First-principles data

[DFT-r2SCAN] Ti5GeSb2 in I4/mcm: one-dimensional rms displacement of Ti atoms at 0 K = 0.043 angstrom, one-dimensional rms displacement of Ge atoms at 0 K = 0.038 angstrom, one-dimensional rms displacement of Sb atoms at 0 K = 0.034 angstrom
[r²SCAN+rVV10] Bi2 Ca1 Te4 in R-3m, No. 166: one-dimensional rms displacement of Ca atoms at 0 K = 0.054 angstrom, one-dimensional rms displacement of Bi atoms at 0 K = 0.038 angstrom, one-dimensional rms displacement of Te atoms at 0 K = 0.041 angstrom
[r²SCAN+rVV10] Rb2SeCl6 in Fm-3m: one-dimensional rms displacement of Rb atoms at 0 K = 0.058 angstrom, one-dimensional rms displacement of Se atoms at 0 K = 0.044 angstrom, one-dimensional rms displacement of Cl atoms at 0 K = 0.066 angstrom
[DFT-r2SCAN] Cl3 N1 Pr4 S3 in P63mc, No. 186: one-dimensional rms displacement of Pr atoms at 0 K = 0.039 angstrom, one-dimensional rms displacement of N atoms at 0 K = 0.055 angstrom, one-dimensional rms displacement of S atoms at 0 K = 0.055 angstrom, one-dimensional rms displacement of Cl atoms at 0 K = 0.061 angstrom
[r²SCAN+rVV10] ordered Mg0.75Zn0.25Te in P-43m, No. 215: one-dimensional rms displacement of Mg atoms at 0 K = 0.063 angstrom, one-dimensional rms displacement of Zn atoms at 0 K = 0.052 angstrom, one-dimensional rms displacement of Te atoms at 0 K = 0.043 angstrom
[DFT-r2SCAN] Ca2 N2 Pt1 in I4/mmm, No. 139: one-dimensional rms displacement of Ca atoms at 0 K = 0.047 angstrom, one-dimensional rms displacement of Pt atoms at 0 K = 0.032 angstrom, one-dimensional rms displacement of N atoms at 0 K = 0.058 angstrom
[DFT-r2SCAN] Li1 P1 Sr1 in P63/mmc, No. 194: one-dimensional rms displacement of Li atoms at 0 K = 0.089 angstrom, one-dimensional rms displacement of Sr atoms at 0 K = 0.045 angstrom, one-dimensional rms displacement of P atoms at 0 K = 0.054 angstrom
[DFT-r2SCAN] Li3 O6 Sb1 Zn2 in C2/m, No. 12: one-dimensional rms displacement of Li atoms at 0 K = 0.098 angstrom, one-dimensional rms displacement of Zn atoms at 0 K = 0.042 angstrom, one-dimensional rms displacement of Sb atoms at 0 K = 0.030 angstrom, one-dimensional rms displacement of O atoms at 0 K = 0.055 angstrom
[DFT-r2SCAN] Fe1 Ir2 in Cmcm, No. 63: one-dimensional rms displacement of Fe atoms at 0 K = 0.040 angstrom, one-dimensional rms displacement of Ir atoms at 0 K = 0.027 angstrom
[r²SCAN+U] hexagonal perovskite Ba3NiIr2O9: one-dimensional rms displacement of Ba atoms at 0 K = 0.037 angstrom, one-dimensional rms displacement of Ni atoms at 0 K = 0.040 angstrom, one-dimensional rms displacement of Ir atoms at 0 K = 0.027 angstrom, one-dimensional rms displacement of O atoms at 0 K = 0.061 angstrom
[DFT-r2SCAN] Ti2AlC MAX phase in P63/mmc: one-dimensional rms displacement of Ti atoms at 0 K = 0.037 angstrom, one-dimensional rms displacement of Al atoms at 0 K = 0.055 angstrom, one-dimensional rms displacement of C atoms at 0 K = 0.051 angstrom
[DFT-r2SCAN] Sr2YCu2AlO7 in Ima2: one-dimensional rms displacement of Sr atoms at 0 K = 0.041 angstrom, one-dimensional rms displacement of Y atoms at 0 K = 0.036 angstrom, one-dimensional rms displacement of Cu atoms at 0 K = 0.039 angstrom, one-dimensional rms displacement of Al atoms at 0 K = 0.044 angstrom, one-dimensional rms displacement of O atoms at 0 K = 0.059 angstrom
[DFT-r2SCAN] As1 Ho1 S1 in Pnma, No. 62: one-dimensional rms displacement of Ho atoms at 0 K = 0.032 angstrom, one-dimensional rms displacement of As atoms at 0 K = 0.040 angstrom, one-dimensional rms displacement of S atoms at 0 K = 0.047 angstrom
[r²SCAN+rVV10] K1 O1 Tl1 in C2/m, No. 12: one-dimensional rms displacement of K atoms at 0 K = 0.060 angstrom, one-dimensional rms displacement of Tl atoms at 0 K = 0.038 angstrom, one-dimensional rms displacement of O atoms at 0 K = 0.066 angstrom
[r²SCAN+U] Al1 Ca2 O5 V1 in Cm, No. 8: one-dimensional rms displacement of Ca atoms at 0 K = 0.048 angstrom, one-dimensional rms displacement of Al atoms at 0 K = 0.043 angstrom, one-dimensional rms displacement of V atoms at 0 K = 0.037 angstrom, one-dimensional rms displacement of O atoms at 0 K = 0.057 angstrom
[DFT-r2SCAN] YCoAl2 in Cmcm: one-dimensional rms displacement of Y atoms at 0 K = 0.040 angstrom, one-dimensional rms displacement of Co atoms at 0 K = 0.042 angstrom, one-dimensional rms displacement of Al atoms at 0 K = 0.052 angstrom
[DFT-r2SCAN] monoclinic Cu2GeS3: one-dimensional rms displacement of Cu atoms at 0 K = 0.052 angstrom, one-dimensional rms displacement of Ge atoms at 0 K = 0.041 angstrom, one-dimensional rms displacement of S atoms at 0 K = 0.050 angstrom
[DFT-r2SCAN] Au1 F6 Zn1 in P21/c, No. 14: one-dimensional rms displacement of Zn atoms at 0 K = 0.044 angstrom, one-dimensional rms displacement of Au atoms at 0 K = 0.031 angstrom, one-dimensional rms displacement of F atoms at 0 K = 0.067 angstrom
[DFT-r2SCAN] ordered MgSn0.5Si0.5N2 in I-42m, No. 121: one-dimensional rms displacement of Mg atoms at 0 K = 0.048 angstrom, one-dimensional rms displacement of Sn atoms at 0 K = 0.031 angstrom, one-dimensional rms displacement of Si atoms at 0 K = 0.040 angstrom, one-dimensional rms displacement of N atoms at 0 K = 0.050 angstrom
[DFT-r2SCAN] scheelite-type NaReO4: one-dimensional rms displacement of Na atoms at 0 K = 0.075 angstrom, one-dimensional rms displacement of Re atoms at 0 K = 0.035 angstrom, one-dimensional rms displacement of O atoms at 0 K = 0.065 angstrom
[r²SCAN+rVV10] MgHg2CdS4 in I-42m: one-dimensional rms displacement of Mg atoms at 0 K = 0.061 angstrom, one-dimensional rms displacement of Hg atoms at 0 K = 0.048 angstrom, one-dimensional rms displacement of Cd atoms at 0 K = 0.048 angstrom, one-dimensional rms displacement of S atoms at 0 K = 0.054 angstrom
[r²SCAN+U] spinel MnFe2O4 in Fd-3m, No. 227: one-dimensional rms displacement of Mn atoms at 0 K = 0.042 angstrom, one-dimensional rms displacement of Fe atoms at 0 K = 0.040 angstrom, one-dimensional rms displacement of O atoms at 0 K = 0.053 angstrom
[r²SCAN+U] CuMnTeO6 in P42nm: one-dimensional rms displacement of Cu atoms at 0 K = 0.037 angstrom, one-dimensional rms displacement of Mn atoms at 0 K = 0.035 angstrom, one-dimensional rms displacement of Te atoms at 0 K = 0.028 angstrom, one-dimensional rms displacement of O atoms at 0 K = 0.054 angstrom
[DFT-r2SCAN] Ag1 As1 O6 Se1 in P312, No. 149: one-dimensional rms displacement of Ag atoms at 0 K = 0.047 angstrom, one-dimensional rms displacement of As atoms at 0 K = 0.035 angstrom, one-dimensional rms displacement of Se atoms at 0 K = 0.034 angstrom, one-dimensional rms displacement of O atoms at 0 K = 0.054 angstrom